Calculated properties

Q: What does r2SCAN meta-GGA give for Ni₃PtZn₄ (Pmmm)?
A: The imaginary dielectric function ε2 (interband only) at 0.5 eV is 27, the imaginary dielectric function ε2 (interband only) at 0.75 eV is 17, the imaginary dielectric function ε2 (interband only) at 1 eV is 21, the imaginary dielectric function ε2 (interband only) at 1.25 eV is 22, the imaginary dielectric function ε2 (interband only) at 1.5 eV is 20 and the imaginary dielectric function ε2 (interband only) at 2 eV is 16.

Q: What does r²SCAN+rVV10 shifted to the HSE06 gap give for MgAl₂H₈ (P-3m1)?
A: The direct absorption onset at α = 1 μm⁻¹ is 6.19 eV, the calculated offset of the absorption onset above the band gap is 0.44 eV, the direct absorption onset at α = 10 μm⁻¹ is 6.49 eV, the coefficient of direct absorption for 589 nm light is 0.00 per μm and the photovoltaic efficiency limit of a 0.5 μm film from direct optical transitions is 0.0 %.

Task: estimate the phonons alone in r²SCAN, at 300 K result for Y₄SiS₃ (I4/mmm) (spin-orbit: if heavy).
Answer: phonon-limited electrical resistivity at room temperature 19.86 μΩ cm and electronic mean free path ℓ at room temperature from r²SCAN, with any spin–orbit coupling correction included 9.3 nm

Task: estimate the r2SCAN meta-GGA result for SrCaCuAs₂ (Cmc2₁).
Answer: reflectance at a wavelength of 450 nm 32 %, reflectance at a wavelength of 550 nm 23 %, reflectance at a wavelength of 633 nm 18 % and reflectance at a wavelength of 650 nm 17 %